We ran r2SCAN+rVV10 on CsCuNpTe<sub>3</sub> (Cmcm) and found that its energy above the ground-state hull is 0.0 meV per atom, its energy of cohesion is 3.91 eV atom⁻¹, its crystallographic density D<sub>x</sub> is 6.55 g/cc and its spin-orbit-corrected formation energy per atom is -1.013 eV atom⁻¹.
When ZnFe<sub>2</sub>Se<sub>4</sub> (C2/m) is calculated with LDA, the formation energy is -0.25 eV atom⁻¹.
We ran r²SCAN on sodalite-type Sr<sub>4</sub>Al<sub>6</sub>O<sub>12</sub>Te and found that its calculated E<sub>g</sub> is 3.28 eV.
When a (110)-oriented surface of ordered AgIn<sub>0.5</sub>Ga<sub>0.5</sub>Te<sub>2</sub> (I-4) (Te termination above AgIn, from the bulk band edges) is calculated with HSE06, the CBM depth below vacuum is 4.29 eV.